Simulation summary

According to r²SCAN+U, Ba2SrCu2HgO6 (P4/mmm, no. 123) has a cell volume (Z = 1) of 199.0 Å³.

According to MACE-MPA-0 (machine-learned potential), Ti3RhMn2 (P4/mmm, no. 123) has a cell volume of 82.34 Å³, a number of atoms in the cell of 6 and a volume per atom of 13.72 Å³.